Formula	Symmetry	Case	Method	Isomer shift against Ir metal (Ir) [mm/s]
Rh5Ir2Pt5	C2/m	iridium-193 Mössbauer spectra	DFT (r2SCAN)	-0.13
SrIrGa6	P4/mmm	iridium-193 Mössbauer spectra	DFT (r2SCAN)	0.29